GaPdMn2 [I4/mmm] | r2SCAN | total magnetic moment per formula unit 0.00 μB
HgPtF6 [R-3m] | HSE06 | total magnetic moment per formula unit 0.00 μB
Y2GaP [Cmcm] | r2SCAN | total magnetic moment per formula unit 0.00 μB
PbAg2P2O7 [P-1] | r2SCAN | total magnetic moment per formula unit 0.00 μB
WRuO5 [I4mm] | HSE06 (remark: another spin order may be lower) | total magnetic moment per formula unit 2.00 μB
AlSiCN [Pmc21] | r2SCAN | total magnetic moment per formula unit 0.00 μB
FeCuSe2 [P-42m] | BLYP (remark: in its own antiferromagnetic order) | total magnetic moment per formula unit 0.00 μB
MgGa2Te2Se2 [C2] | r2SCAN+rVV10 | total magnetic moment per formula unit 0.00 μB
Mn4Ca2N2AsP [Amm2] | HSE06 (remark: not the ground state) | total magnetic moment per formula unit 11.17 μB
AlNd3O6 [Cmc21] | r2SCAN (remark: 4f moments left out) | total magnetic moment per formula unit 0.00 μB
Mn3NiN [Pm-3m] | r2SCAN (remark: other calculations of this phase find no net moment) | total magnetic moment per formula unit 9.91 μB
Mn2LiS4 [Fd-3m] | LDA (remark: other calculations of this phase find no net moment) | total magnetic moment per formula unit 5.00 μB
CoCs3O4 [C2/m] | r2SCAN+U (remark: the magnetic order is undecided) | total magnetic moment per formula unit 0.50 μB
AlFe2 [P-3m1] | r2SCAN | total magnetic moment per formula unit 4.80 μB
hexagonal MnNiGe [P63/mmc] | PBEsol (remark: other calculations of this phase find no net moment) | total magnetic moment per formula unit 2.92 μB
MgEu2H6 [P-3m1] | r2SCAN | total magnetic moment per formula unit 14.00 μB
BiPrSe2Cl2 [P4mm] | PBE+D3(BJ) (remark: another spin order may be lower) | total magnetic moment per formula unit 2.00 μB
Fe2O2(OH)2·H2O [P21] | r2SCAN+U+rVV10 | total magnetic moment per formula unit 0.00 μB
Sc2IF5 [Pbam] | r2SCAN | total magnetic moment per formula unit 0.00 μB
RbYbH3 [Pm-3m] | PBE | total magnetic moment per formula unit 0.00 μB
PbCrO4 [P21/c] | r2SCAN | total magnetic moment per formula unit 0.00 μB
Cu3BaO4 [Cmmm] | PBEsol+SOC | total magnetic moment per formula unit 0.49 μB
YB2C3 [Cmmm] | r2SCAN | total magnetic moment per formula unit 0.00 μB
CuCo3 [Immm] | r2SCAN (remark: another spin order may be lower) | total magnetic moment per formula unit 5.72 μB
VOCl [C2/m] | PBEsol (remark: another spin order may be lower) | total magnetic moment per formula unit 2.00 μB
ZnCo2Zr8 [C2/m] | r2SCAN | total magnetic moment per formula unit 0.00 μB
NaBVO4 [I-4] | PBEsol (remark: another spin order may be lower) | total magnetic moment per formula unit 1.00 μB
SiS2 [I212121] | r2SCAN | total magnetic moment per formula unit 0.00 μB
SnSiTe3 [P-31m] | r2SCAN+rVV10 | total magnetic moment per formula unit 0.00 μB
Cd2PCl [P-4m2] | r2SCAN+rVV10 | total magnetic moment per formula unit 0.00 μB
CaNi4Sn [Cmmm] | r2SCAN+rVV10 | total magnetic moment per formula unit 0.00 μB
Sn4Ir3Ba [P4/mmm] | r2SCAN | total magnetic moment per formula unit 0.00 μB